Simulation summary

When CoPdAgIn [Pmmm] (+1.5% shear strain between [001] and [010]) is calculated with v2-sregTM, the magnetization M is 0.40 Bohr magnetons per atom.

When TlCl (Pm-3m) is measured, the formation enthalpy is -204.1 kJ/mol (298 K). We ran r2SCAN on TlCl [Pm-3m, No. 221] and found that its E_form is -1.18 eV per atom.

We ran r2SCAN+rVV10 on RbKNpBr6 [P-31c, No. 163] and found that its DOS effective mass md* of the conduction band is 14 m_0, its conduction-band effective DOS at 300 K is 1.4e+21 per cm³, its energy separation to the next conduction band of the same spin is 0.00 eV, its energy separation to the opposite-spin conduction band minimum is 0.59 eV, its hole eff. mass is 11 m_0 and its density of states effective mass of holes is 9.5 m_0.

When the Ir3Rh (100) surface [I4/mmm, No. 139] (7.6 Å thick) is calculated with HSE06, the theoretical energy gap is 0.00 eV.